Task: estimate the the Bethe-Salpeter equation (on r²SCAN's bands) result for Na5Co2Al3O10 [C2/m].
Answer: lowest singlet exciton binding energy from the Bethe–Salpeter equation 2.716 eV, E(first bright exciton) − E(S_1) 1901 meV, energy difference ΔE between the first non-dark singlet state and the lowest singlet state 1317 meV, total oscillator strength of the lowest bright exciton 0.53 per nm³, oscillator strength of the first bright exciton along its strongest polarization direction 1.6 per nm³ and exciton singlet–triplet splitting 721.3 meV